ZrRh2Ga [Immm]; DFT-r2SCAN; electronic DOS in a window of about ±0.4 eV centered on the Fermi energy: 0.297 states/eV per atom; highest Γ-point phonon frequency of the simulation cell: 225.5 cm^-1
K$_{2}$PbBi$_{2}$ [#72]; optB86b-vdW; electronic DOS in a window of about ±0.4 eV centered on the Fermi energy: 0.580 states/eV per atom
IrSbTe [#14]; DFT-PBEsol; electronic DOS in a window of about ±0.4 eV centered on the Fermi energy: 0.088 states/eV per atom; polycrystalline shear modulus in the Voigt-Reuss-Hill approximation: 72.86 GPa; VRH-averaged elastic modulus E: 184.5 GPa; Poisson's ratio (Hill): 0.266; longitudinal wave velocity of the polycrystalline aggregate: 4.620 km/s; transverse wave speed c$_{T}$ in a polycrystalline solid: 2.607 km/s
Pt$_{2}$Cu$_{3}$Ag$_{3}$ [#166], (1,1) superlattice; vdW-DF2; electronic DOS in a window of about ±0.4 eV centered on the Fermi energy: 0.355 states/eV per atom